Calculated properties

Cu₂HgSiSe₃S (Cm) by DFT (r2SCAN) (remark: without LO-TO splitting) -> highest optical phonon frequency at Γ 464 1/cm
Ba₄FeRuO₈ (Cmmm) by r²SCAN+U -> 2p-projected electron count per O site in the occupied bands 5.2, mean energy of the filled oxygen 2p states measured from the valence band edge -2.16 eV
ordered In₀.₄Al₀.₆P₀.₆As₀.₄ (Imm2), Sn_Al (site 2 of 3), site fraction 1/15 by DFT (PBEsol) -> substitution energy 1.74 eV
PtAg₅Au₄ (P4/mmm) by DFT (r2SCAN) -> interband part of Im ε(ω) at a photon energy of 0.5 eV 87, interband part of Im ε(ω) at a photon energy of 0.75 eV 29, interband part of Im ε(ω) at a photon energy of 1 eV 19, interband part of Im ε(ω) at a photon energy of 1.25 eV 11, interband part of Im ε(ω) at a photon energy of 1.5 eV 8.7, interband part of Im ε(ω) at a photon energy of 2 eV 7.0
Hf₂Pd₃PtAu₂ (C222) by PBEsol+DMFT -> long-time d-shell moment in the paramagnet (maximum over sites) 0.018 μ_B, largest instantaneous d-shell magnetic moment 0.747 μ_B, mass enhancement m*/m 1.004
CaAg₄P₂ (Cmmm) by hybrid DFT (HSE06) -> lowest zone-centre optic mode frequency (negative when imaginary) 69.34 1/cm
TiPtIn (P-62m) by AM05 -> electronic DOS in a window of about ±0.2 eV centered on the Fermi energy 0.738 states/eV per atom, maximum site-projected spin moment 0.000 μ_B
ordered Cs₁.₅Rb₀.₅CdH₄ (P-3m1) by r²SCAN shifted to the HSE06 gap -> direct absorption edge (α = 1 μm⁻¹) 4.77 eV, calculated absorption edge offset above E_g 0.26 eV, direct absorption edge (α = 10 μm⁻¹) 4.94 eV, coefficient of direct absorption for 589 nm light 0.00 per μm, photovoltaic efficiency limit of a 0.5 μm film from direct optical transitions 0.0 %
TaFeZn (R-3m) by DFT (r2SCAN) -> EFG tensor eigenvalue V_zz for Fe -3.74 ×10²¹ V/m², iron electric field gradient (EFG) asymmetry parameter 0.54
Fe10O11 (P-1) by r²SCAN+U -> specific heat at constant volume at 298 K 0.590 kJ/(kg K)
CuAgB₂S₄ (I-4) by hybrid DFT (HSE06) -> unit cell dimension a 5.257 angstrom, length of lattice vector c 8.798 angstrom, mass density 4.389 g/cm^3, mean NN distance 2.061 angstrom, shortest bond length from S to its first coordination sphere 1.938 angstrom, first-shell S bond distance (max.) 1.953 angstrom
C8H20I4N4Zn (P-1) by r²SCAN+rVV10 -> mean net atomic charge of N from Bader analysis -1.14 e, mean net atomic charge of H from Bader analysis 0.11 e, mean net atomic charge of Zn from Bader analysis 1.10 e, mean net atomic charge of C from Bader analysis 0.32 e, mean net atomic charge of I from Bader analysis -0.33 e